DFT results

crystal; symmetry; system; method; remark; absolute Seebeck coefficient S(T = 600 K) at doping level N = 1e+18 cm⁻³ [uV/K]; absolute Seebeck coefficient S(T = 600 K) at doping level N = 1e+19 cm⁻³ [uV/K]; absolute Seebeck coefficient S(T = 600 K) at doping level N = 1e+20 cm⁻³ [uV/K]; absolute Seebeck coefficient S(T = 600 K) at doping level N = 1e+21 cm⁻³ [uV/K]
Na2Cu4S3; C2/m; electrons; r²SCAN + SOC; The undoped crystal's own electrons and holes change the coefficient by 10 μV/K or more up to 10¹⁸ per cm³ at 300 K, up to 10²⁰ at 600 K and up to 10²⁰ at 900 K, and the second set's often at heavier doping and lower temperature too. Those values, of which some even have their sign reversed, hang on the gap, and on giving electrons and holes the same relaxation time. r2SCAN usually makes a gap too narrow. HSE06 gives these bands a gap of 0.78 eV; 44; -33; -146; -61
MgCaSiO4 olivine; -; p-type transport; HSE06 + SOC; -; 827; 628; 430; 237